crystal  functional  interface energy [J/m²]
Cr on InAs(001)  r2SCAN  1.41
Ti on 4H-SiC(000-1)  r2SCAN  -0.97
GaN(000-1)/PdBi2 interface  r2SCAN  1.67
4H-SiC(0001)/Eu interface  r2SCAN  0.94
InAlAs2(001)/Ni3B interface  r2SCAN  1.26
AlN(10-10)/TiB2 interface  r2SCAN  3.52
HfGe on Ge(001)  r2SCAN  1.41
GaP(100)/YPt3 interface  r2SCAN  0.35
Ga2AsSb(001)/MoSi2 interface  r2SCAN  1.79
4H-SiC(000-1)/VNi2 interface  r2SCAN  1.28
Ba on Ga2AsSb(001)  r2SCAN  -1.84
diamond(100)/YTe interface  r2SCAN  3.72
H-terminated diamond(111)/TaPt2 interface  r2SCAN  1.00
4H-SiC(000-1)/NiSb interface  r2SCAN  1.50
AlGaAs2(001)/CoSi interface  r2SCAN  1.88
In2AsP(001)/Ti2AlN interface  r2SCAN  -0.67
LaC2 on InAlAs2(001)  r2SCAN  -0.52
3C-SiC(110)/SrVO3 interface  r2SCAN  -0.51
CdTe(001)/NiSb interface  r2SCAN  0.71
6H-SiC(0001)/Ho interface  r2SCAN  0.21
InAlP2(110)/Sn interface  r2SCAN  0.54
InP(100)/ScGa interface  r2SCAN  -0.33
Hf2Si on Si(111), with segregated As  r2SCAN  0.84
ZnO(0001)/LaNi5 interface  r2SCAN  -0.07